In4S3 [Pnnm], CB electrons / r2SCAN + SOC (remark: The undoped crystal's own electrons and holes change the coefficient by 10 μV/K or more up to 10¹⁸ per cm³ at 900 K, and the second set's often at heavier doping and lower temperature too. Those values hang on the gap, and on giving electrons and holes the same relaxation time. r2SCAN usually makes a gap too narrow. HSE06 gives these bands a gap of 1.03 eV) / thermopower at 300 K for a doping level of 1e+18 cm⁻³: -329 μV K⁻¹ / thermopower at 300 K for a doping level of 1e+19 cm⁻³: -145 μV K⁻¹ / thermopower at 300 K for a doping level of 1e+20 cm⁻³: -60 μV K⁻¹
CaHfS3 [Pnma], electrons / HSE06 + SOC / thermopower at 300 K for a doping level of 1e+18 cm⁻³: -461 μV K⁻¹ / thermopower at 300 K for a doping level of 1e+19 cm⁻³: -281 μV K⁻¹ / thermopower at 300 K for a doping level of 1e+20 cm⁻³: -176 μV K⁻¹ / thermopower at 300 K for a doping level of 1e+21 cm⁻³: -58 μV K⁻¹
BaAu2GeSeS3 [P1], CB electrons / r2SCAN + SOC (remark: The undoped crystal's own electrons and holes change the coefficient by 10 μV/K or more up to 10¹⁸ per cm³ at 900 K, and the second set's often at heavier doping and lower temperature too. Those values hang on the gap, and on giving electrons and holes the same relaxation time. r2SCAN usually makes a gap too narrow. HSE06 gives these bands a gap of 1.44 eV) / thermopower at 300 K for a doping level of 1e+18 cm⁻³: -377 μV K⁻¹ / thermopower at 300 K for a doping level of 1e+19 cm⁻³: -197 μV K⁻¹ / thermopower at 300 K for a doping level of 1e+20 cm⁻³: -84 μV K⁻¹ / thermopower at 300 K for a doping level of 1e+21 cm⁻³: -33 μV K⁻¹
WTeO6 [R-3], CB electrons / r2SCAN + SOC / thermopower at 300 K for a doping level of 1e+18 cm⁻³: -530 μV K⁻¹ / thermopower at 300 K for a doping level of 1e+19 cm⁻³: -334 μV K⁻¹ / thermopower at 300 K for a doping level of 1e+20 cm⁻³: -152 μV K⁻¹ / thermopower at 300 K for a doping level of 1e+21 cm⁻³: -42 μV K⁻¹
In2Ga3As3S3 [Pmm2], mobile holes (h⁺) / r2SCAN + SOC / thermopower at 300 K for a doping level of 1e+18 cm⁻³: 563 μV K⁻¹ / thermopower at 300 K for a doping level of 1e+19 cm⁻³: 367 μV K⁻¹ / thermopower at 300 K for a doping level of 1e+20 cm⁻³: 191 μV K⁻¹ / thermopower at 300 K for a doping level of 1e+21 cm⁻³: 52 μV K⁻¹
SrCaO2 [P4/mmm], CB electrons / HSE06 + SOC / thermopower at 300 K for a doping level of 1e+18 cm⁻³: -522 μV K⁻¹ / thermopower at 300 K for a doping level of 1e+19 cm⁻³: -326 μV K⁻¹ / thermopower at 300 K for a doping level of 1e+20 cm⁻³: -145 μV K⁻¹ / thermopower at 300 K for a doping level of 1e+21 cm⁻³: -38 μV K⁻¹
half-Heusler MgCuSb, CB electrons / HSE06 + SOC / thermopower at 300 K for a doping level of 1e+18 cm⁻³: -1 μV K⁻¹ / thermopower at 300 K for a doping level of 1e+19 cm⁻³: -1 μV K⁻¹ / thermopower at 300 K for a doping level of 1e+20 cm⁻³: -2 μV K⁻¹ / thermopower at 300 K for a doping level of 1e+21 cm⁻³: -11 μV K⁻¹
CuGaCOCl4 [P-1], holes / r2SCAN + SOC (remark: The holes are so heavy that they may hop rather than move in bands, which the calculation assumes) / thermopower at 300 K for a doping level of 1e+18 cm⁻³: 761 μV K⁻¹ / thermopower at 300 K for a doping level of 1e+19 cm⁻³: 563 μV K⁻¹ / thermopower at 300 K for a doping level of 1e+20 cm⁻³: 364 μV K⁻¹ / thermopower at 300 K for a doping level of 1e+21 cm⁻³: 162 μV K⁻¹
Sr2Zn2O2TeSe [P3m1], mobile holes (h⁺) / HSE06 + SOC / thermopower at 300 K for a doping level of 1e+18 cm⁻³: 420 μV K⁻¹ / thermopower at 300 K for a doping level of 1e+19 cm⁻³: 222 μV K⁻¹ / thermopower at 300 K for a doping level of 1e+20 cm⁻³: 51 μV K⁻¹
barium zinc oxysulfide [Cmcm], CB electrons / r2SCAN + SOC / thermopower at 300 K for a doping level of 1e+18 cm⁻³: -408 μV K⁻¹ / thermopower at 300 K for a doping level of 1e+19 cm⁻³: -217 μV K⁻¹ / thermopower at 300 K for a doping level of 1e+20 cm⁻³: -72 μV K⁻¹
BaS3O9 [P2_1], CB electrons / HSE06 + SOC (remark: The electrons are so heavy that they may hop rather than move in bands, which the calculation assumes) / thermopower at 300 K for a doping level of 1e+18 cm⁻³: -734 μV K⁻¹ / thermopower at 300 K for a doping level of 1e+19 cm⁻³: -535 μV K⁻¹ / thermopower at 300 K for a doping level of 1e+20 cm⁻³: -336 μV K⁻¹ / thermopower at 300 K for a doping level of 1e+21 cm⁻³: -134 μV K⁻¹
Ca2GaGeN [P2_1/m], mobile holes (h⁺) / r2SCAN + SOC (remark: The undoped crystal's own electrons and holes change the coefficient by 10 μV/K or more up to 10¹⁹ per cm³ at 300 K, up to 10¹⁹ at 600 K and up to 10²⁰ at 900 K, and the second set's often at heavier doping and lower temperature too. Those values hang on the gap, and on giving electrons and holes the same relaxation time. r2SCAN usually makes a gap too narrow. HSE06 gives these bands a gap of 0.42 eV) / thermopower at 300 K for a doping level of 1e+18 cm⁻³: 157 μV K⁻¹ / thermopower at 300 K for a doping level of 1e+19 cm⁻³: 190 μV K⁻¹ / thermopower at 300 K for a doping level of 1e+20 cm⁻³: 70 μV K⁻¹
LiReO2F4 [P-42_1m], mobile holes (h⁺) / HSE06 + SOC (remark: The holes are so heavy that they may hop rather than move in bands, which the calculation assumes) / thermopower at 300 K for a doping level of 1e+18 cm⁻³: 850 μV K⁻¹ / thermopower at 300 K for a doping level of 1e+19 cm⁻³: 651 μV K⁻¹ / thermopower at 300 K for a doping level of 1e+20 cm⁻³: 452 μV K⁻¹ / thermopower at 300 K for a doping level of 1e+21 cm⁻³: 251 μV K⁻¹
La4N2Se3 [C2/c], mobile holes (h⁺) / r2SCAN + SOC / thermopower at 300 K for a doping level of 1e+18 cm⁻³: 678 μV K⁻¹ / thermopower at 300 K for a doping level of 1e+19 cm⁻³: 480 μV K⁻¹ / thermopower at 300 K for a doping level of 1e+20 cm⁻³: 283 μV K⁻¹ / thermopower at 300 K for a doping level of 1e+21 cm⁻³: 98 μV K⁻¹
hafnium titanate [Cmmm], CB electrons / r2SCAN + SOC / thermopower at 300 K for a doping level of 1e+18 cm⁻³: -579 μV K⁻¹ / thermopower at 300 K for a doping level of 1e+19 cm⁻³: -386 μV K⁻¹ / thermopower at 300 K for a doping level of 1e+20 cm⁻³: -226 μV K⁻¹ / thermopower at 300 K for a doping level of 1e+21 cm⁻³: -116 μV K⁻¹
Sr2SeS [R-3m], mobile holes (h⁺) / HSE06 + SOC / thermopower at 300 K for a doping level of 1e+18 cm⁻³: 469 μV K⁻¹ / thermopower at 300 K for a doping level of 1e+19 cm⁻³: 280 μV K⁻¹ / thermopower at 300 K for a doping level of 1e+20 cm⁻³: 133 μV K⁻¹ / thermopower at 300 K for a doping level of 1e+21 cm⁻³: 44 μV K⁻¹
chalcopyrite LiInTe2 [I-42d], holes / r2SCAN + SOC / thermopower at 300 K for a doping level of 1e+18 cm⁻³: 472 μV K⁻¹ / thermopower at 300 K for a doping level of 1e+19 cm⁻³: 285 μV K⁻¹ / thermopower at 300 K for a doping level of 1e+20 cm⁻³: 132 μV K⁻¹ / thermopower at 300 K for a doping level of 1e+21 cm⁻³: 40 μV K⁻¹
Sr2RhTaO6 [I4/m], CB electrons / r2SCAN + SOC / thermopower at 300 K for a doping level of 1e+18 cm⁻³: -552 μV K⁻¹ / thermopower at 300 K for a doping level of 1e+19 cm⁻³: -354 μV K⁻¹ / thermopower at 300 K for a doping level of 1e+20 cm⁻³: -160 μV K⁻¹ / thermopower at 300 K for a doping level of 1e+21 cm⁻³: -58 μV K⁻¹
bismuth tantalate [Pnc2], CB electrons / r2SCAN + SOC / thermopower at 300 K for a doping level of 1e+18 cm⁻³: -642 μV K⁻¹ / thermopower at 300 K for a doping level of 1e+19 cm⁻³: -444 μV K⁻¹ / thermopower at 300 K for a doping level of 1e+20 cm⁻³: -253 μV K⁻¹ / thermopower at 300 K for a doping level of 1e+21 cm⁻³: -88 μV K⁻¹
SnGeS2 [Pmc2_1], mobile holes (h⁺) / r2SCAN + SOC (remark: The undoped crystal's own electrons and holes change the coefficient by 10 μV/K or more up to 10¹⁸ per cm³ at 900 K, and the second set's often at heavier doping and lower temperature too. Those values hang on the gap, and on giving electrons and holes the same relaxation time. r2SCAN usually makes a gap too narrow. HSE06 gives these bands a gap of 1.28 eV) / thermopower at 300 K for a doping level of 1e+18 cm⁻³: 428 μV K⁻¹ / thermopower at 300 K for a doping level of 1e+19 cm⁻³: 237 μV K⁻¹ / thermopower at 300 K for a doping level of 1e+20 cm⁻³: 105 μV K⁻¹ / thermopower at 300 K for a doping level of 1e+21 cm⁻³: 61 μV K⁻¹
Sc2O2Se [P6_3/mmc], CB electrons / HSE06 + SOC / thermopower at 300 K for a doping level of 1e+18 cm⁻³: -510 μV K⁻¹ / thermopower at 300 K for a doping level of 1e+19 cm⁻³: -314 μV K⁻¹ / thermopower at 300 K for a doping level of 1e+20 cm⁻³: -137 μV K⁻¹ / thermopower at 300 K for a doping level of 1e+21 cm⁻³: -35 μV K⁻¹
Zr(H2PO4)(PO4)·2H2O [P21], holes / r2SCAN + SOC (remark: The holes are so heavy that they may hop rather than move in bands, which the calculation assumes) / thermopower at 300 K for a doping level of 1e+18 cm⁻³: 726 μV K⁻¹ / thermopower at 300 K for a doping level of 1e+19 cm⁻³: 528 μV K⁻¹ / thermopower at 300 K for a doping level of 1e+20 cm⁻³: 331 μV K⁻¹ / thermopower at 300 K for a doping level of 1e+21 cm⁻³: 146 μV K⁻¹
Zn5TeSe4 [I-4m2], electrons / r2SCAN + SOC / thermopower at 300 K for a doping level of 1e+18 cm⁻³: -230 μV K⁻¹ / thermopower at 300 K for a doping level of 1e+19 cm⁻³: -80 μV K⁻¹ / thermopower at 300 K for a doping level of 1e+20 cm⁻³: -23 μV K⁻¹
NaIO2F2 [Cmcm], holes / HSE06 + SOC / thermopower at 300 K for a doping level of 1e+18 cm⁻³: 792 μV K⁻¹ / thermopower at 300 K for a doping level of 1e+19 cm⁻³: 593 μV K⁻¹ / thermopower at 300 K for a doping level of 1e+20 cm⁻³: 395 μV K⁻¹ / thermopower at 300 K for a doping level of 1e+21 cm⁻³: 198 μV K⁻¹